Computed values

formula  symmetry  functional  result
CdSiAs2  Pna21  r2SCAN+rVV10  unit cell volume (16 atoms) 379.7 Å³
La3Cu2  I4/mmm, #139  MS1  unit cell volume 259.1 Å³; number of atoms in the cell 10
GaAl4As2Sb3  Cm  r²SCAN  unit cell volume (20 atoms) 531.6 Å³
BaFeCoAs2  I-4m2, #119  GGA-PBE  unit cell volume (10 atoms) 198.5 Å³
TaSeS  R3m, #160  r2SCAN+rVV10  unit cell volume (hexagonal axes, Z = 3) 188.0 Å³; volume per atom 20.89 Å³
NbZnAl  Amm2, #38  r²SCAN  unit cell volume (Z = 8) 364.1 Å³; volume per atom 15.17 Å³
LaRuPbSi  P21/m, #11  r²SCAN  unit cell volume 179.6 Å³; number of formula units Z 2
PtAl2  I4/mmm  GGA-PBEsol  unit cell volume (6 atoms) 89.65 Å³